## barium tin sulfide BaSnS3 (space group Pnma, No. 62), (001) slab, 14.5 Å thick film
HSE results
average distance from each atom to its closest neighbor: 2.632 Å
z_max − z_min of the slab's atomic positions: 13.33 Å
shortest interatomic distance: 2.407 Å

## lead tin telluride PbSn5Te6 (space group C2/m, No. 12), (010) slab, 6.7 Å thick film
r²SCAN results
average distance from each atom to its closest neighbor: 3.109 Å
z_max − z_min of the slab's atomic positions: 4.384 Å
shortest interatomic distance: 3.096 Å

## RbNa4CuO2Se (space group P4/mmm), on the lattice of KNa4CuO2Se
r²SCAN results
average distance from each atom to its closest neighbor: 2.272 Å
average Rb-site bond length (2 nearest neighbors): 2.594 Å

## CaNi2Ga (space group P63/mmc), on the lattice of LaNi2Ga
r²SCAN results
average distance from each atom to its closest neighbor: 2.502 Å
average Ca-site bond length (14 nearest neighbors): 3.218 Å

## monoclinic AgCNS, uniaxially strained by +3% along [100], zero transverse strain
r²SCAN results
average distance from each atom to its closest neighbor: 1.527 Å
minimum first-shell distance around S: 1.640 Å
longest S bond length in the first coordination shell: 1.640 Å

## tantalum molybdenum rhenium sulfide TaMo3ReS10 (space group Cm, No. 8), two-dimensional (2D) nanosheet, 1L
r2SCAN+D3(BJ) results
average distance from each atom to its closest neighbor: 2.400 Å
z_max − z_min of the atomic positions: 3.162 Å
lattice parameter a: 3.192 Å
cell parameter along the b axis: 27.54 Å

## intermetallic Y2IrIn (110) (space group P4/mmm, No. 123), 12.1 Å thick film
r²SCAN results
average distance from each atom to its closest neighbor: 2.981 Å
z_max − z_min of the slab's atomic positions: 9.945 Å
shortest interatomic distance: 2.756 Å

## copper indium antimonide CuIn4Sb (space group C2/m, No. 12), lattice fixed to that of AgIn4Sb
GGA-PBEsol results
average distance from each atom to its closest neighbor: 3.025 Å
average Cu-site bond length (12 nearest neighbors): 3.233 Å